Computed values

r2SCAN+rVV10 run on TcZnCu2O6 (space group P-1) finished: ρ = 5.63 g/cm3, E_compound − E_competing phases = 115 meV/atom, crystal binding energy relative to isolated atoms = 4.53 eV per atom, electronic density of states at the Fermi level N(E_F) = 0.08 per eV per atom
r2SCAN run on LaOS (space group Cmce) finished: ΔE_f = -2.90 eV per atom
revTPSS run on ordered InP0.5Sb0.5 (space group P-4m2) finished: average volume per atom = 30.3 Å^3/atom
HSEsol run on cubic CuCs2SbCl6 finished: ΔE_f = -1.40 eV per atom
rev-vdW-DF2 run on PbCdO2 (space group P4mm), 2D sheet, number of layers: 2 finished: cleavage energy = 0.35 J/m^2
rVV10 run on InB2N3 (space group Amm2) finished: lowest zone-centre optic mode frequency (negative when imaginary) = -151.9 1/cm
r2SCAN run on Li6BBiN2 (space group P1) finished: ρ = 3.51 g/cm3, crystal binding energy relative to isolated atoms = 3.55 eV per atom
WC run on tetragonal lead titanium oxide finished: orientationally averaged effective hole mass (harmonic average) = 0.480 m0